Calculated properties

PuGe3 in Pm-3m was studied in DFT (LDA) (remark: not the ground state), where its total magnetic moment per formula unit equals 4.68 μB.